Calculated properties

orthorhombic WIrCo2 in Cmcm
functional: GGA-PBEsol
unit cell volume: 196.5 Å³
number of atoms in the cell: 16

perovskite RbFeF3
functional: PET-OMat-S+D3(BJ) (machine-learned potential)
remark: not the ground state
unit cell volume (Z = 1): 74.84 Å³

monoclinic Gd3YO4F4 in Cm
functional: SevenNet-0 (machine-learned potential)
unit-cell volume: 336.2 Å³
number of atoms in the cell: 24
volume per atom: 14.01 Å³

Mg4CdZnO6 in P2/m
functional: PET-OMat-S (machine-learned potential)
cell volume V (Z = 1): 125.3 Å³

orthorhombic TiAl (titanium monoaluminide) in Pnma
functional: DFT-LDA
unit cell volume: 122.8 Å³
number of atoms in the cell: 8
volume per atom: 15.35 Å³

triclinic Li8Pb2Mn2O11 in P1
functional: r2SCAN+U
volume of the conventional unit cell (23 atoms): 235.3 Å³

orthorhombic Sc10Ge3Sb3 in Amm2
functional: r2SCAN meta-GGA
cell volume V: 688.0 Å³
number of atoms in the cell: 32
volume per atom: 21.50 Å³

rhombohedral Ga5N2P2Sb in R3m
functional: r2SCAN meta-GGA
cell volume V (hexagonal axes): 541.9 Å³
number of atoms in the cell: 30

cubic VFeCoAl in F-43m
functional: DFT-LDA
unit cell volume (Z = 4): 175.9 Å³

tetragonal InGaS2 in I4/mcm
functional: PET-OMat-S (machine-learned potential)
unit cell volume: 387.5 Å³
number of formula units Z: 4

orthorhombic TiO2 (titania) in Pbca
functional: r2SCAN meta-GGA
volume of the conventional unit cell (Z = 16): 461.8 Å³

ThPaN2 in R-3m
functional: r2SCAN meta-GGA
cell volume (hexagonal axes, Z = 3): 193.3 Å³
volume per atom: 16.11 Å³

tetragonal MgCu2TiS4 in I-4
functional: GGA-PBEsol
cell volume (16 atoms): 307.7 Å³
volume per atom: 19.23 Å³

tetragonal Sc5Se4S in I4/m
functional: r2SCAN meta-GGA
unit cell volume: 398.0 Å³
number of formula units Z: 2
volume per atom: 19.90 Å³

orthorhombic Ba3Rh2In2 in Pbcm
functional: r2SCAN meta-GGA
unit-cell volume: 850.4 Å³
number of atoms in the cell: 28

orthorhombic MoFe3 in Pmmn
functional: SevenNet-0 (machine-learned potential)
conventional cell volume (8 atoms): 95.90 Å³
volume per atom: 11.99 Å³

rhombohedral RuOsIr2 in R3m
functional: r2SCAN meta-GGA
unit-cell volume (hexagonal axes, Z = 3): 168.0 Å³

orthorhombic Y2ZrO5 in Pnma
functional: r2SCAN meta-GGA
volume of the unit cell: 436.5 Å³
number of formula units Z: 4

rhombohedral Rb2MgZn2Si2H12 in R-3m
functional: r2SCAN meta-GGA
conventional cell volume (hexagonal axes): 951.3 Å³
number of atoms in the cell: 57

rhombohedral Co3SnGeS2 in R-3m
functional: r2SCAN meta-GGA
volume of the conventional unit cell (hexagonal axes): 303.0 Å³
number of atoms in the cell: 21
volume per atom: 14.43 Å³

monoclinic HgCdTe2 in Cm
functional: GGA-PBEsol
cell volume V: 549.4 Å³
number of formula units Z: 4
volume per atom: 34.34 Å³

orthorhombic BeAlB6 in Cmce
functional: r2SCAN meta-GGA
unit-cell volume (Z = 8): 539.5 Å³

rhombohedral CuGaGe2O6 in R3
functional: GGA-PBEsol
volume of the conventional unit cell (hexagonal axes): 295.7 Å³
number of atoms in the cell: 30

tetragonal MgLa4Al in P4/mmm
functional: PET-MAD-S 1.6 (machine-learned potential)
remark: doubtful: it relaxed to a cell whose proportions differ from the given one's by over 8%
cell volume: 186.5 Å³
number of formula units Z: 1